Calculated properties

| compound | symmetry | functional | result |
|---|---|---|---|
| Br2LaO2Pu | P4mm, no. 99 | r2SCAN+rVV10 | mean Bader charge (La) 2.08 e; mean Bader charge (Pu) 2.06 e; mean Bader charge (O) -1.33 e; mean Bader charge (Br) -0.74 e |
| C4U3Zr | P2/c, no. 13 | r2SCAN | mean Bader charge (U) 1.85 e; mean Bader charge (Zr) 1.94 e; mean Bader charge (C) -1.87 e |
| ScZr3 | P6_3/mmc, no. 194 | r2SCAN | mean Bader charge (Sc) 1.18 e; mean Bader charge (Zr) -0.39 e |
| InLa4Ru | F-43m, no. 216 | r2SCAN | mean Bader charge (La) 0.80 e; mean Bader charge (Ru) -1.94 e; mean Bader charge (In) -1.20 e |
| Ba6CuRh2 | C2/m, no. 12 | r2SCAN+rVV10 | mean Bader charge (Ba) 0.78 e; mean Bader charge (Rh) -1.75 e; mean Bader charge (Cu) -1.20 e |
| Nb2Fe5SiB2 | P4/mbm | r2SCAN | mean Bader charge (Nb) 1.28 e; mean Bader charge (Fe) -0.24 e; mean Bader charge (Si) 0.09 e; mean Bader charge (B) -0.72 e |
| AsNi12Sn3 | P4/mmm, no. 123 | r2SCAN | mean Bader charge (Ni) -0.13 e; mean Bader charge (Sn) 0.58 e; mean Bader charge (As) -0.15 e |
| Ca2IrRh3Sn4 | P-4m2, no. 115 | r2SCAN | mean Bader charge (Ca) 1.46 e; mean Bader charge (Rh) -1.03 e; mean Bader charge (Ir) -1.14 e; mean Bader charge (Sn) 0.33 e |
| AuHfZn2 | F-43m, no. 216 | r2SCAN | mean Bader charge (Hf) 1.63 e; mean Bader charge (Au) -1.47 e; mean Bader charge (Zn) -0.08 e |
| La8Rh5Au | I-4 | r2SCAN | mean Bader charge (La) 1.25 e; mean Bader charge (Rh) -1.71 e; mean Bader charge (Au) -1.48 e |
| BiNd2O2 | I4/mmm, no. 139 | r2SCAN | mean Bader charge (Nd) 2.01 e; mean Bader charge (Bi) -1.23 e; mean Bader charge (O) -1.40 e |
| AsHfKO5 | C2/c, no. 15 | r2SCAN | mean Bader charge (K) 0.86 e; mean Bader charge (Hf) 2.76 e; mean Bader charge (As) 2.87 e; mean Bader charge (O) -1.30 e |